Computed values

YNi2Sb (P63/mmc) by DFT (r2SCAN) -> optical absorption per unit volume of a small spherical particle in water between 400 and 700 nm 18 μm²/μm³, optical absorption per unit volume of a small spherical particle in water between 700 and 1350 nm 8.8 μm²/μm³
In₃Ga₁₂Sn (P4/mmm) by DFT (r2SCAN) -> optical absorption per unit volume of a small spherical particle in water between 400 and 700 nm 3.2 μm²/μm³, optical absorption per unit volume of a small spherical particle in water between 700 and 1350 nm 0.95 μm²/μm³
Ti4NiN2 (Cmcm) by DFT (r2SCAN) -> optical absorption per unit volume of a small spherical particle in water between 400 and 700 nm 14 μm²/μm³, optical absorption per unit volume of a small spherical particle in water between 700 and 1350 nm 5.2 μm²/μm³
double perovskite Sr₂MgReO₆ by DFT (r2SCAN) -> optical absorption per unit volume of a small spherical particle in water between 400 and 700 nm 0.39 μm²/μm³, optical absorption per unit volume of a small spherical particle in water between 700 and 1350 nm 1.1 μm²/μm³